First-principles data

[r2SCAN+rVV10] Cd2PbAs2 (P-3m1): interband onset = 0.52 eV, sunlight absorbed by an opaque piece = 43 %, daylight through a 10 nm film = 13 %, width of hyperbolic range = 0.00 eV, mean interband ε2 from 800 to 2500 nm = 14
[DFT-r2SCAN] FeGeMnV (F-43m, No. 216): interband onset = 0.74 eV, sunlight absorbed by an opaque piece = 39 %, daylight through a 10 nm film = 7 %, mean interband ε2 from 800 to 2500 nm = 11
[r2SCAN+rVV10] HfSe6Ti2 (P-31m, No. 162): interband onset = 0.46 eV, plasmonic quality −ε1/ε2 at 633 nm = 0.06, sunlight absorbed by an opaque piece = 59 %, daylight through a 10 nm film = 49 %, width of hyperbolic range = 0.00 eV, mean interband ε2 from 800 to 2500 nm = 12
[DFT-r2SCAN] Ag2CaGe (P4/nmm, No. 129): interband onset = 0.34 eV, plasmonic quality −ε1/ε2 at 633 nm = 0.02, sunlight absorbed by an opaque piece = 44 %, daylight through a 10 nm film = 18 %, width of hyperbolic range = 0.00 eV, mean interband ε2 from 800 to 2500 nm = 15
[DFT-r2SCAN] Cu3O4P (P-43m, No. 215): interband onset = 0.67 eV, sunlight absorbed by an opaque piece = 86 %, daylight through a 10 nm film = 83 %, mean interband ε2 from 800 to 2500 nm = 1.0
[DFT-r2SCAN] CuMgP (P-62m, No. 189): interband onset = 1.49 eV, sunlight absorbed by an opaque piece = 58 %, daylight through a 10 nm film = 26 %, width of hyperbolic range = 0.00 eV, mean interband ε2 from 800 to 2500 nm = 0.40